a-Cu63N16Ti14Ni7; r2SCAN (remark: a learned potential made the glass); density ρ 7.531 g cm⁻³; formation energy E_f -0.262 eV/atom
DyPtAl [Pnma]; r2SCAN; density ρ 10.94 g cm⁻³; signed distance to the hull of all other phases (positive above) -71 meV per atom; density of states at the Fermi energy 0.44 per eV per atom